First-principles data

crystal & space group & theory & result \\
\hline
monoclinic SnC3Si8 & Cm & PET-OMAD-S (machine-learned potential) & unit cell volume 370.2 Å³; number of formula units Z 2 \\
PtAl2 & I4/mcm & r²SCAN & unit cell volume (12 atoms) 192.7 Å³; volume per atom 16.06 Å³ \\
In2Ga2As3Sb & P3m1 & PBE & unit cell volume 226.0 Å³; number of formula units Z 1 \\
tetragonal In3AlP4 & I-42m & r²SCAN & unit cell volume 388.7 Å³; number of atoms in the cell 16; volume per atom 24.29 Å³ \\
tetragonal La2MnAlO6 & P4/mmm & PBEsol & unit cell volume 110.2 Å³; number of atoms in the cell 10 \\
zincblende HgO & - & PBE+D4 & unit cell volume (Z = 4) 147.1 Å³ \\
orthorhombic BaCaCdSb2 & Cmc21 & PBEsol & unit cell volume (Z = 4) 639.0 Å³ \\
orthorhombic SrZrSe3 & Pnma & HSE06+D3 & unit cell volume (20 atoms) 488.8 Å³ \\
CsAsO2 & Ama2 & r2SCAN+rVV10 & unit cell volume (Z = 4) 384.8 Å³ \\
cubic Ti4Ni3PtGe4 & P-43m & LDA & unit cell volume (12 atoms) 178.5 Å³ \\
cubic KNbSe3 & Pm-3m & LDA & unit cell volume 125.3 Å³; number of formula units Z 1 \\
rhombohedral CdZn6Se7 & R3m & Stillinger-Weber (force field) & unit cell volume (hexagonal axes) 984.1 Å³; number of atoms in the cell 42 \\
GaBNAs & P3m1 & r2SCAN+rVV10 & unit cell volume (Z = 1) 56.25 Å³ \\
trigonal Li2BeO2 & P-3m1 & r²SCAN & unit cell volume 34.85 Å³; number of formula units Z 1; volume per atom 6.970 Å³ \\
orthorhombic Ca4NSbTe & Cmcm & r2SCAN+rVV10 & unit cell volume 720.7 Å³; number of formula units Z 4 \\
rhombohedral LaAlF6 & R-3m & r²SCAN & unit cell volume (hexagonal axes, 24 atoms) 276.5 Å³ \\
tetragonal PdSe & P42/mmc & MACE-MPA-0 (machine-learned potential) & unit cell volume (Z = 2) 90.12 Å³ \\
hexagonal TiSiO4 & P63mc & HSE06 & unit cell volume (12 atoms) 243.7 Å³; volume per atom 20.31 Å³ \\
orthorhombic Y6PtCu5 & Cmmm & r²SCAN & unit cell volume (24 atoms) 500.2 Å³ \\
Hg3SSeTe & Imm2 & PET-OMat-S (machine-learned potential) & unit cell volume (Z = 2) 302.7 Å³; volume per atom 25.23 Å³ \\
orthorhombic RuCo2Cu4Au2 & Immm & r²SCAN & unit cell volume (18 atoms) 238.7 Å³ \\
Rb3Ag2CoF9 & C2/m & r2SCAN+U & unit cell volume (30 atoms) 480.9 Å³ \\
trigonal Be4SnS4 & P3m1 & r2SCAN+rVV10 & unit cell volume (Z = 8) 1144 Å³ \\
monoclinic ZnCdSeTe & Cm & PBEsol & unit cell volume 670.3 Å³; number of formula units Z 6 \\